[HSE] Rb₃Mo₂Br₉ (P6₃/mmc): calculated band gap = 3.26 eV
[r²SCAN] Sr₂Pd₃As₅ (Ibam): calculated band gap = 0.00 eV
[HSE] Sr₁₂Ag₂TlIn (Cmmm): calculated band gap = 0.00 eV
[r²SCAN+rVV10] Mg₄MnTe₅ (I-4): calculated band gap = 2.63 eV
[GGA-PBEsol] LaC₃O₆H₃ (R3m): calculated band gap = 4.05 eV
[GW (G0W0 from r²SCAN)] Ca₃AsN (Pm-3m): calculated band gap = 1.97 eV
[r²SCAN+rVV10] Al(NH₃)₂F₃ (C2/m): calculated band gap = 6.78 eV
[HISS] BaZnTiSe4 (P4/nbm): calculated band gap = 3.03 eV
[HSE] Ti₄ZnC₂S (P-6m2), lattice parameters set to V₄ZnC₂S values: calculated band gap = 0.00 eV
[HSE] cadmium oxide (P4₂/mnm): calculated band gap = 1.12 eV [experiment: CdO (Fm-3m): optical gap 2.5 eV (direct)]
[SG4] ZnCd₂Al₂Se₆ (P1): calculated band gap = 1.51 eV
[HSE] W₂Mo₁₃(010) surface (P-1), d_slab = 12.8 Å: calculated band gap = 0.00 eV